First-principles data

When CLi2N2 in R-3m, no. 166 is calculated with r²SCAN0, the unit cell volume (hexagonal axes, Z = 3) is 156.3 Å³ and the volume per atom is 10.42 Å³.
When SiTi5 in R32, no. 155 is calculated with MACE-MPA-0 (machine-learned potential), the cell volume V (hexagonal axes) is 287.8 Å³ and the number of formula units Z is 3.
When As2Pt in Pa-3, no. 205 is calculated with r²SCAN+D4, the unit cell volume (Z = 4) is 214.8 Å³.
We ran r²SCAN on B4C12Ta13V in P-3m1, no. 164 and found that its unit-cell volume (30 atoms) is 317.4 Å³.
We ran r²SCAN on C3GaNb4 in P63/mmc, no. 194 and found that its cell volume V (Z = 2) is 206.1 Å³.
We ran r²SCAN on AlB2GaN4 in R3m, no. 160 and found that its volume of the conventional unit cell (hexagonal axes) is 201.5 Å³, its number of formula units Z is 3 and its volume per atom is 8.396 Å³.
We ran r²SCAN+rVV10 on H2S3Sr in P21, no. 4 and found that its volume of the conventional unit cell is 218.0 Å³, its number of atoms in the cell is 12 and its volume per atom is 18.17 Å³.
When HfSe in P-6m2, no. 187 is calculated with SevenNet-l3i5 (machine-learned potential), the volume of the conventional unit cell (2 atoms) is 39.14 Å³.
We ran GGA-PBEsol on CdPbTe2 in R-3m, no. 166 and found that its volume of the unit cell (hexagonal axes) is 361.1 Å³, its number of formula units Z is 3 and its volume per atom is 30.09 Å³.
When Sb in Cmmm, no. 65 is calculated with r²SCAN, the cell volume V (2 atoms) is 58.80 Å³.
When Lu2Ni in I4/mcm is calculated with r²SCAN, the volume of the conventional unit cell is 261.1 Å³ and the number of atoms in the cell is 12.
We ran r²SCANh on russellite Bi2O6W and found that its volume of the unit cell (Z = 4) is 497.2 Å³ and its volume per atom is 13.81 Å³.